Simulation summary

Within r2SCAN with HSE06 band edges, substitutional aluminum on the hafnium site (Al_Hf) in orthorhombic-I HfO2 (space group Pbca) is found to have a (3+/+) thermodynamic transition level above the valence band edge of 0.48 eV, a (3+/+) thermodynamic transition level below the conduction band edge of 5.49 eV, a (+/-) thermodynamic transition level above the valence band edge of 1.31 eV and a (+/-) thermodynamic transition level below the conduction band edge of 4.66 eV.
Within r2SCAN with HSE06 band edges, a missing copper atom (v_Cu) in Cu2HgO4 (space group I41/a) (remark: further charges may be stable) is found to have a (+/-) thermodynamic transition level above the valence band edge of 1.43 eV and a (+/-) thermodynamic transition level below the conduction band edge of 0.18 eV.
A missing oxygen atom (v_O) in Li2O2 (space group C2/m) was studied in r2SCAN with HSE06 band edges, where its acceptor ionization energy (0/-) equals 2.62 eV and its (0/-) thermodynamic transition level below the conduction band edge equals 2.28 eV.
Within DD-RSH-CAM, substitutional molybdenum on the lithium site (Mo_Li) in ferroelectric LiO3Ta (space group R3c) is found to have a (2+/+) thermodynamic transition level above the valence band edge of 5.26 eV, a (2+/+) thermodynamic transition level below the conduction band edge of 1.42 eV, a (+/-) thermodynamic transition level above the valence band edge of 5.46 eV and a (+/-) thermodynamic transition level below the conduction band edge of 1.22 eV.